monoclinic MnPS₃ (001) on a hexagonal InGaO₃ (0001) substrate was studied in r²SCAN+rVV10 with HSE06 band edges, where its valence-band offset (MnPS₃ minus InGaO₃) equals 1.38 eV and its conduction-band offset (MnPS₃ minus InGaO₃) equals 1.07 eV.
Within r2SCAN, tetragonal CO₂ in #136 (at 2 GPa) is found to have a calculated minimum vertical band gap of 7.829 eV.
Within r2SCAN, beta-CoAl(210) is found to have a WF of 4.33 eV.
Within r2SCAN, Ni3Ge in P63/mmc is found to have an average volume per atom of 11.0 Å³ per atom.
copper metaborate CuB₂O₄ was studied in r²SCAN+D4, where its Cu spin moment equals 0.70 μB.
Within r2SCAN, monoclinic NaCr₅Se₈ in #12 is found to have a V_zz at the Na nucleus of -0.52 ×10²¹ V/m², an EFG asymmetry parameter η at the Na site of 0.14, a magnitude of the Na quadrupole coupling constant of 1.30 MHz and a highest zero-field quadrupole resonance frequency of the Na nuclei of 0.652 MHz.
Within r2SCAN, La2NiGa6 in Fm-3m is found to have a λ_dip (reflectance) of 600 nm and a reflectance at the dip minimum of 57 %.
Within LDA, Ca3Ag2Ga in Cmmm is found to have an electronic density of states near the Fermi level (within about 0.2 eV) of 0.581 states/eV per atom.
rhombohedral Tl₂NiMn₂O₆ in #148 was studied in r²SCAN+U+rVV10, where its electron band mass equals 1.00 m0.
R-3 ZnTiO3(0001) on Pnma SrCaSi(100) was studied in r²SCAN+rVV10 with HSE06 band edges, where its valence-band offset (ZnTiO₃ minus SrCaSi) equals -3.44 eV and its conduction-band offset (ZnTiO₃ minus SrCaSi) equals 0.48 eV.
Within r2SCAN, tetragonal Pd₄CuAu in #123 is found to have a 4d-projected local density of states at the Fermi level per eV per palladium atom of 1.26, a 3d-projected local density of states at the Fermi level per eV per copper atom of 0.65 and a 5d-projected local density of states at the Fermi level per eV per gold atom of 0.22.
MgIn3Bi in P-1 was studied in r²SCAN+rVV10, where its 5s-projected local density of states at the Fermi level per eV per indium atom equals 0.12, its 5p-projected local density of states at the Fermi level per eV per indium atom equals 0.31, its 6s-projected local density of states at the Fermi level per eV per bismuth atom equals 0.041 and its 6p-projected local density of states at the Fermi level per eV per bismuth atom equals 0.44.
cubic InTe₂ in #205 was studied in LDA (remark: doubtful: it includes the strain energy of another functional's geometry), where its relative energy E_rel (reference: Cmcm structure) equals 113.9 meV/atom.
Within r2SCAN, Ag2NiGeS4 in P1 is found to have an elastic constant C45 of 0.8 GPa, an elastic constant C46 of 0.4 GPa and an elastic constant C56 of 5.2 GPa.
Within r²SCAN with HSE06 band edges, HfSi on BP(001) (remark: this method failed a lab check: a barrier's change between two contacts on one III–V crystal; this method failed a lab check: a barrier's change between two nitrides or other such compounds on Si or Ge) is found to have an n-SBH of 0.96 eV and a p-SBH of 0.99 eV.
Within r2SCAN, monoclinic Mg₂In₆Bi in #12 is found to have an electronic density of states N(E_F) with SO coupling of 0.44 per eV per atom.
The (100) surface of GaAl2BN4 in I-4 (10.6 Å film) was studied in r²SCAN+D3(BJ)-ATM (remark: doubtful: a missing or small moment may come from starting with too little spin, or none), where its surface ionization energy equals 6.01 eV.
Within r²SCAN+rVV10, tetragonal ZnF₂ (101)/TiO₂ (100) [P4₂/mnm] is found to have a W_sep of 1.82 J/m², a shortest distance across the interface of 1.97 Å and an interfacial dipole of -0.499 eV.
K3LiPu2Se6 in C2/m was studied in r²SCAN+rVV10, where its average volume per atom equals 28.6 Å³ per atom.
cubic Dy₃Au₃Sb₄ in #220 (at 600 K) was studied in r2SCAN, where its 50% thermal conductivity accumulation frequency at 100 nm grain size equals 29 cm-1 and its 90% thermal conductivity accumulation frequency at 100 nm grain size equals 76 cm-1.
Within MACE-MPA-0 (machine-learned potential), tetragonal HfNi₂P₂ in #139 is found to have an average volume per atom of 12.9 Å³ per atom.
Within HSE06, tetragonal Sr₃SnTe₄ in #123 is found to have a high-frequency dielectric constant ε_∞ of 9.63, a refractive index n of 3.10, a birefringence of 0.662, a R (below E_g) of 0.263 and an optical polarizability of 50.8 Å³ per formula unit.
tetragonal Mn₈BC₃ in #89 was studied in LDA, where its calculated bandgap equals 0.00 eV.
Within r²SCAN+rVV10, triclinic C₁₀H₁₄B₂Cl₄N₂O₄Pt in #2 is found to have a V_zz at the N nucleus of 1.49 ×10²¹ V/m², an EFG asymmetry parameter η at the N site of 0.30, a magnitude of the N quadrupole coupling constant of 0.735 MHz, a highest zero-field quadrupole resonance frequency of the N nuclei of 0.607 MHz, a V_zz at the B nucleus of 2.96 ×10²¹ V/m² and an EFG asymmetry parameter η at the B site of 0.28.